Simulation summary

glassy Si0.6Al0.26Y0.08La0.06O1.64N0.1 was studied in a learned potential, where its mass density equals 2.928 g/cc, its number density equals 72.234 atoms/nm³ and its coordination number averaged over all cations equals 4.425.